Crystal; Symmetry; Case; Functional; Result
MgNi2Cu3(0001) slab; R-3m; 12.5 Å film; HSEsol; calculated band gap 0.00 eV
MgCdSi2As4; Aem2; -; PET-MAD-S 1.6 (machine-learned potential); bulk modulus B 58 GPa